DFT results

crystal & space group & theory & volume of the unit cell [Å³] & number of formula units Z \\
\hline
chalcopyrite CuGaS$_{2}$ & I-42d, tetragonal & DFT-r2SCAN & 297.4 & 4 \\